Computed values

Crystal; Space group; Theory; Result
Sr3ScRhO6; R-3c; r²SCAN; "square root of the per-axis mean-square displacement (MSD) of Sr at 0 K 0.038 Å; square root of the per-axis mean-square displacement (MSD) of Sc at 0 K 0.039 Å; square root of the per-axis mean-square displacement (MSD) of Rh at 0 K 0.029 Å; square root of the per-axis mean-square displacement (MSD) of O at 0 K 0.056 Å"
Mg30FeAlO32; P4/mmm; r2SCAN+U; bulk modulus 167 GPa